With SevenNet-0 (machine-learned potential), we obtain for Bi$_2$Fe$_2$Sr (space group I4/mmm) a cell volume (10 atoms) of 240.7 Å³.
Calculations on delta-SnCsI$_3$ with DFT (PBEsol) yield a volume of the conventional unit cell of 853.4 Å³ and a number of formula units Z of 4.